DFT results

When RbIrS2 in R-3m (on the lattice of KIrS2) is calculated with r²SCAN, the lowest zone-center optical phonon frequency (negative if imaginary) is 92.85 cm^-1, the average high-frequency dielectric constant is 8.085 and the long-wavelength refractive index n_∞ averaged over polarisation directions is 2.843. When CsRbK2Br4 in No. 10 (same cell size and shape as CsRbK2Cl4) is calculated with GGA-PBEsol, the lowest zone-center optical phonon frequency (negative if imaginary) is 22.64 cm^-1, the average high-frequency dielectric constant is 2.839 and the long-wavelength refractive index n_∞ averaged over polarisation directions is 1.685. We ran r²SCAN on YAsTe in No. 129 (under 1.5 GPa) and found that its lowest zone-center optical phonon frequency (negative if imaginary) is -53.49 cm^-1. We ran r²SCAN on Mg3RhGa2 in No. 71 (ε_[100] = +1%, uniaxial) and found that its lowest zone-center optical phonon frequency (negative if imaginary) is 83.05 cm^-1. When TiAu2Al in No. 123 is calculated with HSE, the lowest zone-center optical phonon frequency (negative if imaginary) is 60.58 cm^-1. We ran GGA-PBEsol on TiTa3 in No. 71 (under 8 GPa) and found that its lowest zone-center optical phonon frequency (negative if imaginary) is 68.88 cm^-1. We ran DFT-LDA on InAl2As2Bi in No. 6 and found that its lowest zone-center optical phonon frequency (negative if imaginary) is 16.51 cm^-1. When Na4RaP2 in R-3m (-2% uniaxial strain along [1-100]) is calculated with r²SCAN, the lowest zone-center optical phonon frequency (negative if imaginary) is 55.27 cm^-1. When SrAgSCl in No. 129 (ε_[001] = +2.4%, uniaxial) is calculated with r2SCAN+D3(BJ)-ATM, the lowest zone-center optical phonon frequency (negative if imaginary) is 41.28 cm^-1, the average high-frequency dielectric constant is 5.072 and the long-wavelength refractive index n_∞ averaged over polarisation directions is 2.252. We ran r²SCAN on TiTa2Cr in No. 123 and found that its lowest zone-center optical phonon frequency (negative if imaginary) is 68.95 cm^-1. When CdSnPAs in I212121 (-1% biaxial strain in the (100) plane) is calculated with PET-OMAD-S (machine-learned potential), the lowest zone-center optical phonon frequency (negative if imaginary) is 50.97 cm^-1. We ran rigid-ion Morse (force field) on BaZnO2 in No. 152 (ε_[1-100] = -1%, uniaxial) and found that its lowest zone-center optical phonon frequency (negative if imaginary) is 87.68 cm^-1. When Cd3Zn2Te5 in No. 160 (ε_[11-20] = -1.5%, uniaxial) is calculated with PET-OMat-S (machine-learned potential), the lowest zone-center optical phonon frequency (negative if imaginary) is 22.42 cm^-1. We ran r²SCAN on In4AlP3Sb2 in Imm2 and found that its lowest zone-center optical phonon frequency (negative if imaginary) is 35.09 cm^-1. We ran GGA-PBEsol on AgTlSe2 in No. 166 ((11-20) biaxial strain, ε = -1.2%) and found that its lowest zone-center optical phonon frequency (negative if imaginary) is 62.06 cm^-1. When V2MoN3 in No. 155 is calculated with r²SCAN, the lowest zone-center optical phonon frequency (negative if imaginary) is 313.0 cm^-1. When ZnTeO4 in P2/c (+3.6% biaxial strain in the (010) plane) is calculated with GGA-PBEsol, the lowest zone-center optical phonon frequency (negative if imaginary) is 103.2 cm^-1. We ran r2SCAN+D3(BJ) on H3OCl in No. 160 and found that its lowest zone-center optical phonon frequency (negative if imaginary) is 181.9 cm^-1. When In2Al2NP3 in No. 25 (ε_[010] = +1.5%, uniaxial) is calculated with PET-OMAD-S (machine-learned potential), the lowest zone-center optical phonon frequency (negative if imaginary) is 66.12 cm^-1. When LiTaIrAl in No. 216 is calculated with optB86b-vdW, the lowest zone-center optical phonon frequency (negative if imaginary) is 169.1 cm^-1. We ran GGA-PBEsol on ZrTe in P63mc and found that its lowest zone-center optical phonon frequency (negative if imaginary) is -33.31 cm^-1. We ran GGA-PBEsol on Hg2Zn3Se4Te in No. 160 ((0001) biaxial strain, ε = -1%) and found that its lowest zone-center optical phonon frequency (negative if imaginary) is 18.71 cm^-1. When V2CAl in R-3m is calculated with SevenNet-0 (machine-learned potential), the lowest zone-center optical phonon frequency (negative if imaginary) is 139.9 cm^-1. When LaCu2BiO2Se2 in No. 99 ((100) biaxial strain, ε = +1%) is calculated with r²SCAN, the lowest zone-center optical phonon frequency (negative if imaginary) is 35.36 cm^-1.